Computed values

| compound | space group | case | functional | remark | result |
|---|---|---|---|---|---|
| Ag2TmErS4 | P2/m, monoclinic | - | r²SCAN+rVV10 | - | conduction-band effective mass along a 0.83 m_0; electron effective mass along b 0.83 m_0; out-of-plane (⊥ ab) electron effective mass m* 4.1 m_0 |
| ordered In0.5Al1.5S0.5Te2.5 | Cm, monoclinic | - | HSE06 hybrid DFT | doubtful: it includes the strain energy of another functional's geometry | E_f -0.57 eV/atom |
| PtSc2Ge | P21/m, monoclinic | - | r2SCAN meta-GGA | - | unscreened plasma energy of the conduction electrons 2.08 eV; minimum unscreened plasma energy over polarizations 0.81 eV; energy of the lowest plasmon mode 13.84 eV; α_s (opaque sample) 45 %; luminous transmittance T_lum for a 10 nm thin film 26 %; spectral width of the hyperbolic regime 0.00 eV |
| AlRe4Ta3 (211) | I4/mmm, tetragonal | - | r2SCAN meta-GGA | - | surface energy per unit area 3.51 J/m^2 |
| CuPdAsO | P4/nmm, tetragonal | - | GGA-PBEsol | without LO-TO splitting | top zone-centre optical mode 516 cm-1 |
| Be2SiO4 | Pc | - | r2SCAN meta-GGA | - | magnetic moment 0.00 Bohr magnetons per atom |
| SrGeS3 | P21/c, monoclinic | - | r²SCAN+rVV10 | - | bulk modulus B_0 35 GPa |
| A15 IrV3 | Pm-3n, cubic | - | r2SCAN meta-GGA | - | 450 nm reflectance 63 %; 550 nm reflectance 65 %; 633 nm reflectance 66 %; 650 nm reflectance 67 % |
| V4S9Br4 | P4/nmm, tetragonal | - | r2SCAN meta-GGA | With all its spins parallel, the crystal lies 44 meV per spin above this order in r2SCAN+rVV10, which is far more than in the model. So its spins don't follow the model, and none of these values can be relied on | asymptotic Curie temperature 139 K |
| K2TeSe2 | Cmc21 | - | r²SCAN+rVV10 | - | m_h* (∥ c) 0.53 m_0; a-axis hole effective mass 0.57 m_0; m_h* along b 1.6 m_0 |
| InMoMg2O6 | R3, rhombohedral | (0001)-plane biaxial strain: +2%, cell clamped out of plane | r2SCAN meta-GGA | - | maximum local spin moment 0.857 Bohr magnetons; strain energy 10.35 meV atom⁻¹; mean in-plane stress σ_∥ (positive = tensile) 7.593 GPa |
| RuTiAl | I4mm | +4.5% shear strain between [110] and [001] | HSE12 | - | density of states N(E) averaged over approximately E_F ± 0.2 eV 0.132 states/eV per atom; degree of spin polarisation around E_F 99.54 %; maximum local spin moment 0.701 Bohr magnetons |
| Zr2LaF11 | Ibam, orthorhombic | - | r2SCAN meta-GGA | - | vibrational contribution to the free energy at 50 K 49 meV atom⁻¹; vibrational contribution to the free energy at 100 K 47 meV atom⁻¹; vibrational contribution to the free energy at 200 K 33 meV atom⁻¹; vibrational contribution to the free energy at 298 K 11 meV atom⁻¹; vibrational contribution to the free energy at 600 K -97 meV atom⁻¹; vibrational contribution to the free energy at 1000 K -297 meV atom⁻¹ |
| ordered Mg0.5Hg0.25Zn0.25S | I-42m, tetragonal | positive charge carriers (holes) | r²SCAN with spin–orbit coupling | - | absolute Seebeck coefficient S(T = 600 K) at doping level N = 1e+18 cm⁻³ 731 uV/K; absolute Seebeck coefficient S(T = 600 K) at doping level N = 1e+19 cm⁻³ 533 uV/K; absolute Seebeck coefficient S(T = 600 K) at doping level N = 1e+20 cm⁻³ 337 uV/K; absolute Seebeck coefficient S(T = 600 K) at doping level N = 1e+21 cm⁻³ 159 uV/K |
| CsCl-type ruthenium aluminide | - | uniaxially strained by -1.5% along [111] | HSE06 hybrid DFT | - | lowest optical-branch frequency at the BZ center (negative for an imaginary mode) 312.9 cm-1 |
| CH3NH3SnBr3 | Pm | - | r²SCAN+rVV10 | - | m_h* along b 0.098 m_0; hole effective mass at 20° from [10−1] 0.11 m_0; hole effective mass at 19° from [101] 0.18 m_0 |